Computed values

According to PBEsol, In2Ga3As5 (space group C2) (-3.6% uniaxial strain along [100], other dimensions held) has a uniaxial stress (tension positive) of -4.200 GPa.